Calculated properties

## W2TaS6 (#8), +0.8% [010] uniaxial strain
r2SCAN+D3(BJ) results
largest Ta–ligand distance in the first coordination shell: 2.465 Å
average strain perpendicular to the loading direction: -0.135 %